First-principles data

wurtzite-stannite Cu2HgGeS4 (space group Pmn21), (010) surface, ending in 2 S over 2 Cu
functional: r2SCAN
E_surf: 0.23 J/m²

Pd2GaSn3 (space group Pcca), (021) surface plane
functional: r2SCAN
E_surf: 0.73 J/m²

ScFeSi (space group Pnma), (100) surface, ending in Sc over Fe
functional: r2SCAN
E_surf: 2.36 J/m²

L10 VRh, (101) surface plane, top layer VRh, then VRh
functional: r2SCAN
E_surf: 2.51 J/m²

Ag2Al (space group C2/c), (110) surface plane, d_slab = 8.2 Å
functional: r2SCAN+rVV10
remark: doubtful: a label or description may not fit the structure that was computed
E_surf: 1.36 J/m²

KBiMgIrO6 (space group R3), (01-12) surface plane
functional: r2SCAN
remark: may be polar
E_surf: 0.80 J/m²

PdTl2 (space group I4/mcm), (101) surface, 4.4 Å film
functional: r2SCAN
E_surf: 0.57 J/m²

La2CuSb4 (space group P-4m2), (111) surface plane
functional: r2SCAN+rVV10
E_surf: 1.00 J/m²

CaMg4Zn (space group Pmma), (101) surface plane
functional: PBEsol
E_surf: 0.79 J/m²

MnGaAl2As4 (space group I-42m), (112) surface plane
functional: r2SCAN
E_surf: 0.83 J/m²

IrPdZnSn (space group I-4m2), (100) surface plane, d_slab = 8.3 Å
functional: SevenNet-0 (machine-learned potential)
E_surf: 0.87 J/m²

CsNaZnS2 (space group C2/c), (100) surface plane, d_slab = 10.0 Å
functional: r2SCAN
E_surf: 0.54 J/m²